Task: estimate the DFT-r2SCAN result for Zn2Rh (space group I41/amd).
Answer: unit cell volume 325.2 Å³ and number of formula units Z 8

Q: What does DFT-r2SCAN give for Sr2AlNbO6 (space group Fm-3m)?
A: The cell volume V (Z = 4) is 472.4 Å³ and the volume per atom is 11.81 Å³.

Q: What does DFT-r2SCAN give for AlKSi (space group P4/nmm)?
A: The unit cell volume is 149.3 Å³, the number of atoms in the cell is 6 and the volume per atom is 24.89 Å³.

Q: What does r²SCAN+rVV10 give for PbPo (lead polonide) (space group Fm-3m)?
A: The unit-cell volume is 289.8 Å³ and the number of formula units Z is 4.

Q: What does PET-OMat-S (machine-learned potential) give for SbGaAl2N4 (space group P3m1)?
A: The unit cell volume (8 atoms) is 102.2 Å³.

Q: What does DFT (LDA) give for GaTi3 (space group I4/mmm)?
A: The conventional cell volume is 121.6 Å³, the number of atoms in the cell is 8 and the volume per atom is 15.20 Å³.

Task: estimate the PET-OMAD-S (machine-learned potential) result for SrHfO3 (strontium hafnate) (space group Amm2).
Answer: unit-cell volume (10 atoms) 137.8 Å³

Task: estimate the r²SCAN+rVV10 result for ilmenite-type cadmium metastannate.
Answer: unit cell volume (hexagonal axes, Z = 6) 386.4 Å³